We ran r2SCAN on CaAuAs (space group #187) (ε_[1-100] = +4.5%, uniaxial) and found that its mean transverse strain is -1.388 %. We ran r2SCAN on rutile-type iridium dioxide (ε_[110] = -1%, uniaxial) and found that its mean transverse strain is 0.170 %.